compound & space group & method & U 6d orbital occupancy per atom & E_F-referenced center of mass of the occupied U 6d partial DOS [eV] & U 5f orbital occupancy per atom & E_F-referenced center of mass of the occupied U 5f partial DOS [eV] & Co 3d orbital occupancy per atom & E_F-referenced center of mass of the occupied Co 3d partial DOS [eV] \\
\hline
Co5U & #166 & r²SCAN & 3.5 & -3.36 & 2.9 & -1.22 & 7.7 & -2.63 \\